Computed values

## orthorhombic PbHg3STe3 (Pmm2, orthorhombic)
PET-OMAD-S (machine-learned potential) results
cell volume (Z = 1): 276.3 Å³

## tetragonal Nb2IrSi2 (P4/mbm, tetragonal)
r2SCAN results
cell volume (Z = 2): 151.0 Å³

## tetragonal TiNi4H (P4/m, tetragonal)
r2SCAN results
cell volume (24 atoms): 232.6 Å³

## tetragonal CoZn6Pd (P4/mmm, tetragonal)
BEEF-vdW results
cell volume: 112.3 Å³
number of atoms in the cell: 8

## tetragonal SrAuZn2Ga (I4mm, tetragonal)
r2SCAN+rVV10+SOC results
cell volume: 202.9 Å³
number of formula units Z: 2

## tetragonal Zr2WNi (P4/mmm, tetragonal)
HSE06 results
cell volume (Z = 1): 70.30 Å³

## rhombohedral Cd4ZnO5 (R3m, rhombohedral)
PBEsol results
cell volume (hexagonal axes, 30 atoms): 460.7 Å³
volume per atom: 15.36 Å³

## PtTe2 (P-3m1)
r2SCAN+D3(BJ) results
cell volume: 74.01 Å³
number of formula units Z: 1
volume per atom: 24.67 Å³

## monoclinic RuGe2 (C2/m, monoclinic)
PBEsol results
cell volume (Z = 4): 183.9 Å³

## Li2ZnCdAs2 (P-4m2)
PET-MAD-S 1.6 (machine-learned potential) results
cell volume: 113.0 Å³
number of formula units Z: 1

## CuAl2-type CrSb2 (I4/mcm, tetragonal)
PBE results
cell volume (Z = 4): 246.0 Å³

## monoclinic Ir2Ni2SiGe3 (Pm, monoclinic)
PBEsol results
cell volume: 111.7 Å³
number of atoms in the cell: 8
volume per atom: 13.97 Å³

## cubic HoCu4In (F-43m, cubic)
r2SCAN results
cell volume: 364.8 Å³
number of formula units Z: 4

## Be4B6O12S (I-43m)
r2SCAN results
cell volume: 367.1 Å³
number of atoms in the cell: 46

## rhombohedral Sn2Zn5Se2Te5 (R3m, rhombohedral)
PBEsol results
cell volume (hexagonal axes, Z = 3): 1260 Å³

## hexagonal Na4CTe6O (P-62m, hexagonal)
PBE+D3 results
cell volume: 348.0 Å³
number of formula units Z: 1

## TlHPO3 (P21/c)
HSE06 results
cell volume: 390.7 Å³
number of formula units Z: 4
volume per atom: 16.28 Å³

## monoclinic Pb2SnZnTe4 (Pm, monoclinic)
r2SCAN results
cell volume: 308.4 Å³
number of formula units Z: 1

## cubic TiTaNb2 (F-43m, cubic)
HSE06 results
cell volume (Z = 4): 282.7 Å³

## trigonal SbAuNiSn (P3m1, trigonal)
LDA results
cell volume: 76.37 Å³
number of atoms in the cell: 4

## NaVO2(SeO4)·H2O (P21/c)
HSE06 results
cell volume (Z = 4): 594.7 Å³

## cubic HgSe2 (Pa-3, cubic)
PBEsol results
cell volume: 302.0 Å³
number of atoms in the cell: 12

## CaNiC2 (Amm2)
PBEsol results
cell volume (8 atoms): 97.76 Å³

## β-NaS (P63/mmc, hexagonal)
SevenNet-l3i5 (machine-learned potential) results
cell volume (8 atoms): 181.6 Å³

## ferroelectric Sn2P2S6
revPBE results
remark: it relaxed far from the starting structure
cell volume (20 atoms): 776.0 Å³

## trigonal W3MoSe5Te3 (P3m1, trigonal)
LDA results
cell volume: 256.0 Å³
number of atoms in the cell: 12

## Ba2OI2 (Ibam)
r2SCAN results
cell volume: 730.2 Å³
number of atoms in the cell: 20

## KAu4SnGe (Ima2)
PBE results
cell volume: 662.4 Å³
number of atoms in the cell: 28

## trigonal Ba3HfTiMnO9 (P3m1, trigonal)
rMS-RPBEl results
cell volume (15 atoms): 198.2 Å³

## AlBN2 (Cm)
PET-MAD-S 1.6 (machine-learned potential) results
cell volume (Z = 2): 71.43 Å³
volume per atom: 8.928 Å³

## tetragonal SiIn (I-4m2, tetragonal)
PW91 results
cell volume (4 atoms): 88.51 Å³
volume per atom: 22.13 Å³

## tetragonal LaFe4Sn2 (P42/mnm, tetragonal)
PBE results
cell volume (Z = 2): 261.2 Å³